Computed values

Q: What does r2SCAN+rVV10 give for ScAlCl₆ in No. 146?
A: The total spin moment per formula unit is 0.00 μB.

Q: What does r2SCAN meta-GGA give for LiMnNiF₆ in No. 15 (remark: another spin order may be lower)?
A: The total spin moment per formula unit is 6.00 μB.

Task: estimate the GGA-PBEsol result for Li₂HgBr₄ in No. 121.
Answer: total spin moment per formula unit 0.00 μB

Task: estimate the r2SCAN+rVV10 result for La4Ga2O in I4/mmm.
Answer: total spin moment per formula unit 0.00 μB

Q: What does GGA-PBE give for O'3-sodium nickel oxide (remark: other calculations of this phase find no net moment)?
A: The total spin moment per formula unit is 1.0 μB.

Q: What does r2SCANh give for BaOsIrB₂ in No. 119?
A: The total spin moment per formula unit is 0.00 μB.

Q: What does r2SCAN meta-GGA give for niobium digermanide in No. 70?
A: The total spin moment per formula unit is 0.00 μB.

Task: estimate the r2SCAN meta-GGA result for LiZn₅F₁₂ in No. 65.
Answer: total spin moment per formula unit 1.00 μB